Formula  Symmetry  Method  Result
La2PdAs  Cmcm  r²SCAN+rVV10  imaginary dielectric function ε2 (interband only) at 0.5 eV 27; imaginary dielectric function ε2 (interband only) at 0.75 eV 15; imaginary dielectric function ε2 (interband only) at 1 eV 11; imaginary dielectric function ε2 (interband only) at 1.25 eV 14; imaginary dielectric function ε2 (interband only) at 1.5 eV 15; imaginary dielectric function ε2 (interband only) at 2 eV 10
Ag9Al4Mg2  P-3m1, No. 164  r²SCAN  imaginary dielectric function ε2 (interband only) at 0.5 eV 41; imaginary dielectric function ε2 (interband only) at 0.75 eV 19; imaginary dielectric function ε2 (interband only) at 1 eV 15; imaginary dielectric function ε2 (interband only) at 1.25 eV 14; imaginary dielectric function ε2 (interband only) at 1.5 eV 15; imaginary dielectric function ε2 (interband only) at 2 eV 17
CsCl-type CdSc  -  r²SCAN  imaginary dielectric function ε2 (interband only) at 3 eV 8.2; imaginary dielectric function ε2 (interband only) at 5 eV 7.4
K3Hg4F12  Im-3  r²SCAN  imaginary dielectric function ε2 (interband only) at 0.5 eV 0.95; imaginary dielectric function ε2 (interband only) at 0.75 eV 0.25; imaginary dielectric function ε2 (interband only) at 1 eV 0.10; imaginary dielectric function ε2 (interband only) at 1.25 eV 0.05; imaginary dielectric function ε2 (interband only) at 1.5 eV 0.03; imaginary dielectric function ε2 (interband only) at 2 eV 0.03
Ba3Tl4Sb4  Immm  r²SCAN+rVV10  imaginary dielectric function ε2 (interband only) at 0.5 eV 22; imaginary dielectric function ε2 (interband only) at 0.75 eV 20; imaginary dielectric function ε2 (interband only) at 1 eV 17; imaginary dielectric function ε2 (interband only) at 1.25 eV 16; imaginary dielectric function ε2 (interband only) at 1.5 eV 16; imaginary dielectric function ε2 (interband only) at 2 eV 22
Ag10SrY  Pmmm, No. 47  r²SCAN  imaginary dielectric function ε2 (interband only) at 3 eV 3.3; imaginary dielectric function ε2 (interband only) at 5 eV 4.6
Cu11P3  Amm2  r²SCAN  imaginary dielectric function ε2 (interband only) at 3 eV 14; imaginary dielectric function ε2 (interband only) at 5 eV 7.8
AuB2Pt2  I4/mmm, No. 139  r²SCAN  imaginary dielectric function ε2 (interband only) at 0.5 eV 5.0; imaginary dielectric function ε2 (interband only) at 0.75 eV 1.6; imaginary dielectric function ε2 (interband only) at 1 eV 1.5; imaginary dielectric function ε2 (interband only) at 1.25 eV 3.7; imaginary dielectric function ε2 (interband only) at 1.5 eV 8.4; imaginary dielectric function ε2 (interband only) at 2 eV 12